Simulation summary

Q: What does r²SCAN give for full-Heusler FeCo2Si?
A: The net magnetic moment is 5.95 μB per formula unit.

Q: What does r2SCAN+rVV10 give for rhombohedral Mn6Sb2Se3 (space group R3m)?
A: The net magnetic moment is 0.12 μB per formula unit.

Q: What does HSE give for rhombohedral CuNiO2 (space group R-3m)?
A: The net magnetic moment is 1.0 μB per formula unit.

Q: What does r²SCAN give for orthorhombic LaNiB3O7 (space group Cmme)?
A: The net magnetic moment is 0.00 μB per formula unit.

Q: What does r²SCAN give for AlZrNbO6 (space group P321)?
A: The net magnetic moment is 0.00 μB per formula unit.

Task: estimate the r²SCAN result for orthorhombic Ba2Ca2TiRuO8 (space group Amm2) (remark: another spin order may be lower).
Answer: net magnetic moment 2.00 μB per formula unit

Q: What does revPBE give for orthorhombic FeCoNi2 (space group Pmmm) (remark: another spin order may be lower)?
A: The net magnetic moment is 5.61 μB per formula unit.

Task: estimate the GGA-PBE result for rhombohedral RbAlPCl7 (space group R3).
Answer: net magnetic moment 0.00 μB per formula unit

Q: What does r²SCAN give for CaCo2Ga3 (space group Cmcm)?
A: The net magnetic moment is 0.00 μB per formula unit.

Q: What does r²SCAN give for cotunnite-type thorium disulfide?
A: The net magnetic moment is 0.00 μB per formula unit.

Task: estimate the r2SCAN+U+rVV10 result for orthorhombic Li2MnCl4 (space group Cmmm).
Answer: net magnetic moment 0.00 μB per formula unit

Q: What does r²SCAN give for cubic W3Os (space group Pm-3n)?
A: The net magnetic moment is 0.00 μB per formula unit.